crystal, symmetry, case, theory, result, experiment
zinc-blende CdTe, F-43m, +1% biaxial strain in the (001) plane, PET-OMAD-S (machine-learned potential), lowest q = 0 optical phonon frequency ν_opt (minus sign if imaginary) 141.0 1/cm; directionally averaged lattice thermal conductivity κ_L at room temperature 6.872 W m-1 K-1; κ_L perpendicular to c at room temperature 6.911 W m-1 K-1; c-axis lattice thermal conductivity at room temperature 6.796 W m-1 K-1; average lattice thermal conductivity of the isotopically pure crystal at room temperature 7.029 W m-1 K-1, "unstrained CdTe (F-43m): thermal conductivity 0.06 W/(cm K) (300 K), thermal conductivity 0.06 W/(cm K) (298 K, approximate value); unstrained CdTe (sphalerite, F-43m): thermal conductivity 5.85 W/(m K) (300 K)"
antifluorite lithium oxide, -, at 5 gigapascals, GW (G0W0@PBE), calculated E_g (direct) 8.385 eV, -
rhombohedral MgSnSe2, No. 166, -, r2SCAN+rVV10, "calculated smallest direct band-gap energy E_g,dir 0.80 eV", -
CuAu-ordered InGaP2, No. 115, biaxially strained by +1.5% in the (001) plane, PBEsol, arithmetic mean of the Voigt and Reuss shear moduli 39.82 GPa; isotropic Young's modulus in the Voigt–Reuss–Hill (VRH) scheme 100.4 GPa; C11 128.3 GPa; C12 28.11 GPa; C13 53.85 GPa, -
LuIrGa2, Cmcm, -, r²SCAN, bulk modulus 120 GPa, -
α-LiSiON, -, -, r2SCAN+rVV10, enthalpy of formation -2.08 eV per atom, -
monoclinic Sr2Ir2In, No. 15, -, r²SCAN, calculated density 9.01 g/cm^3; atomisation energy per atom 4.49 eV per atom; density of states at the Fermi energy 0.54 per eV per atom, -
monoclinic IrSbP, No. 14, -, r²SCAN, calculated density 10.23 g/cm^3; ΔE vs. competing phases -11 meV per atom; atomisation energy per atom 4.98 eV per atom, -
Sr3Co2O5Br2, Imm2, -, r2SCAN+U+rVV10, calculated density 5.27 g/cm^3, -
trigonal Na3Ge3AsP2, No. 156, -, r²SCAN, calculated density 3.48 g/cm^3; ΔE vs. competing phases 24 meV per atom, -
tetragonal dimanganese antimonide, No. 129, -, r²SCAN, calculated density 6.81 g/cm^3; ΔE vs. competing phases -2 meV per atom; atomisation energy per atom 3.17 eV per atom; density of states at the Fermi energy 0.53 per eV per atom, density 7 g/cm³
monoclinic platinum dibismuthide (PtBi2), No. 12, -, r2SCAN+rVV10, enthalpy of formation -0.21 eV per atom, -